{"formula": "MgIrGe", "sg": "P-62m", "xc": "r²SCAN", "main component Vzz of the EFG tensor at Mg [×10²¹ V/m²]": 0.87, "(Vxx − Vyy)/Vzz at the Mg site": 0.81, "magnitude of CQ(Mg) [MHz]": 4.18, "highest-frequency Mg NQR line [MHz]": 1.14}
{"formula": "Ba₂Au₄Sn₃Sb", "sg": "No. 115", "xc": "r²SCAN", "main component Vzz of the EFG tensor at Ba [×10²¹ V/m²]": 1.91, "(Vxx − Vyy)/Vzz at the Ba site": 0.62, "magnitude of CQ(Ba) [MHz]": 10.9, "highest-frequency Ba NQR line [MHz]": 5.79, "main component Vzz of the EFG tensor at Sb [×10²¹ V/m²]": -16.0, "(Vxx − Vyy)/Vzz at the Sb site": 0.00}
{"formula": "La₃Sb₂Te", "sg": "No. 164", "xc": "r2SCAN+rVV10", "main component Vzz of the EFG tensor at Sb [×10²¹ V/m²]": 1.43, "(Vxx − Vyy)/Vzz at the Sb site": 0.00, "magnitude of CQ(Sb) [MHz]": 18.8, "highest-frequency Sb NQR line [MHz]": 5.65, "main component Vzz of the EFG tensor at Te [×10²¹ V/m²]": -2.18, "(Vxx − Vyy)/Vzz at the Te site": 0.00}
{"formula": "Ca₃Pd₈Ag", "sg": "No. 160", "xc": "r²SCAN", "main component Vzz of the EFG tensor at Ag [×10²¹ V/m²]": -0.93, "(Vxx − Vyy)/Vzz at the Ag site": 0.00}
{"formula": "TaVBr6", "sg": "P-31m", "xc": "r2SCAN+U+rVV10", "main component Vzz of the EFG tensor at Ta [×10²¹ V/m²]": -30.0, "(Vxx − Vyy)/Vzz at the Ta site": 0.01, "magnitude of CQ(Ta) [MHz]": 2296, "highest-frequency Ta NQR line [MHz]": 492, "main component Vzz of the EFG tensor at V [×10²¹ V/m²]": -0.67, "(Vxx − Vyy)/Vzz at the V site": 0.01}
{"formula": "NaTl₂CuF₈", "sg": "No. 2", "xc": "r2SCAN+U", "main component Vzz of the EFG tensor at Cu [×10²¹ V/m²]": -15.5, "(Vxx − Vyy)/Vzz at the Cu site": 0.24, "magnitude of CQ(Cu) [MHz]": 82.6, "highest-frequency Cu NQR line [MHz]": 41.7}
{"formula": "B₂SO₆", "sg": "No. 72", "xc": "r²SCAN", "main component Vzz of the EFG tensor at B [×10²¹ V/m²]": -1.79, "(Vxx − Vyy)/Vzz at the B site": 0.47, "magnitude of CQ(B) [MHz]": 1.76, "highest-frequency B NQR line [MHz]": 0.910, "main component Vzz of the EFG tensor at S [×10²¹ V/m²]": 3.11, "(Vxx − Vyy)/Vzz at the S site": 0.28}
{"formula": "Pt(NH3)4Cl2·4NH3", "sg": "P21/c", "xc": "r2SCAN+rVV10", "main component Vzz of the EFG tensor at Cl [×10²¹ V/m²]": -0.91, "(Vxx − Vyy)/Vzz at the Cl site": 0.53, "magnitude of CQ(Cl) [MHz]": 1.80, "highest-frequency Cl NQR line [MHz]": 0.942}
{"formula": "MnRhPt₂", "sg": "No. 123", "xc": "r²SCAN", "main component Vzz of the EFG tensor at Mn [×10²¹ V/m²]": -0.56, "(Vxx − Vyy)/Vzz at the Mn site": 0.00, "magnitude of CQ(Mn) [MHz]": 4.44, "highest-frequency Mn NQR line [MHz]": 1.33, "(Vxx − Vyy)/Vzz at the Rh site": 0.00}
{"formula": "ScHf₂Ru₄Al", "sg": "No. 166", "xc": "r²SCAN", "main component Vzz of the EFG tensor at Sc [×10²¹ V/m²]": 0.51, "(Vxx − Vyy)/Vzz at the Sc site": 0.00, "magnitude of CQ(Sc) [MHz]": 2.72, "highest-frequency Sc NQR line [MHz]": 0.582, "main component Vzz of the EFG tensor at Hf [×10²¹ V/m²]": 1.25, "(Vxx − Vyy)/Vzz at the Hf site": 0.00}
{"formula": "C₁₂H₁₆ClN", "sg": "No. 4", "xc": "r2SCAN+rVV10", "main component Vzz of the EFG tensor at N [×10²¹ V/m²]": 3.15, "(Vxx − Vyy)/Vzz at the N site": 0.78, "magnitude of CQ(N) [MHz]": 1.56, "highest-frequency N NQR line [MHz]": 1.47, "main component Vzz of the EFG tensor at Cl [×10²¹ V/m²]": -2.73, "(Vxx − Vyy)/Vzz at the Cl site": 0.42}
{"formula": "MgPd₂", "sg": "No. 139", "xc": "r²SCAN", "main component Vzz of the EFG tensor at Mg [×10²¹ V/m²]": 0.02, "main component Vzz of the EFG tensor at Pd [×10²¹ V/m²]": 2.00, "(Vxx − Vyy)/Vzz at the Pd site": 0.00, "magnitude of CQ(Pd) [MHz]": 31.9, "highest-frequency Pd NQR line [MHz]": 9.56}
{"formula": "Ca₂LaZn₂", "sg": "No. 127", "xc": "r²SCAN", "main component Vzz of the EFG tensor at Ca [×10²¹ V/m²]": -1.17, "(Vxx − Vyy)/Vzz at the Ca site": 0.94, "magnitude of CQ(Ca) [MHz]": 1.15, "highest-frequency Ca NQR line [MHz]": 0.223, "main component Vzz of the EFG tensor at La [×10²¹ V/m²]": 4.96, "(Vxx − Vyy)/Vzz at the La site": 0.00}
{"formula": "Ni5InAs", "sg": "P4/mmm", "xc": "r²SCAN", "main component Vzz of the EFG tensor at In [×10²¹ V/m²]": -1.96, "(Vxx − Vyy)/Vzz at the In site": 0.00, "magnitude of CQ(In) [MHz]": 36.7, "highest-frequency In NQR line [MHz]": 6.11, "main component Vzz of the EFG tensor at As [×10²¹ V/m²]": 3.75, "(Vxx − Vyy)/Vzz at the As site": 0.00}
{"formula": "SrMg2GaSi", "sg": "I4mm", "xc": "r²SCAN", "main component Vzz of the EFG tensor at Sr [×10²¹ V/m²]": 2.48, "(Vxx − Vyy)/Vzz at the Sr site": 0.00, "magnitude of CQ(Sr) [MHz]": 18.3, "highest-frequency Sr NQR line [MHz]": 3.05, "main component Vzz of the EFG tensor at Mg [×10²¹ V/m²]": -0.77, "(Vxx − Vyy)/Vzz at the Mg site": 0.41}
{"formula": "YCu3Au2", "sg": "P6/mmm", "xc": "r²SCAN", "main component Vzz of the EFG tensor at Y [×10²¹ V/m²]": 12.5, "(Vxx − Vyy)/Vzz at the Y site": 0.00, "main component Vzz of the EFG tensor at Cu [×10²¹ V/m²]": 5.53, "(Vxx − Vyy)/Vzz at the Cu site": 0.22, "magnitude of CQ(Cu) [MHz]": 29.4, "highest-frequency Cu NQR line [MHz]": 14.8}